formula, symmetry, case, functional, E_form (E_F at midgap) [eV]
Zn4V2O9, P21, "nitrogen-on-oxygen substitution (N_O), 2a (0.01, 0.18, 0.08), allowed μ_i giving the lowest defect ΔH_f", r²SCAN with HSE06 band edges, 2.67
SrCa2BiN, P4/mmm, "calcium vacancy defect (Vac_Ca), in the growth environment that most promotes this defect", r²SCAN+rVV10 with HSE06 band edges, 1.57
MgZnS2, P-4m2, "interstitial H, in the growth that favours it most", r²SCAN with HSE06 band edges, 1.79
La3AgSiSe7, P63, "phosphorus-on-silicon substitution (P_Si), in the growth environment that most promotes this defect", r²SCAN with HSE06 band edges, 0.27